With LDA, we obtain for HfS2 (P63mc) a unit cell volume (6 atoms) of 126.8 Å³.
With HSE06, we obtain for ZrRb2ClI4Br (I4mm, no. 107) a unit cell volume (18 atoms) of 753.6 Å³ and a volume per atom of 41.86 Å³.